crystal, symmetry, theory, G_VRH [GPa], aggregate Young's modulus Y (VRH) [GPa], elastic constant C11 [GPa], elastic constant C12 [GPa], elastic constant C13 [GPa], elastic constant C33 [GPa]
CsCuO, "I4/mmm, #139", r²SCAN, 9.59, 25.76, 44.24, 19.95, 16.83, 51.56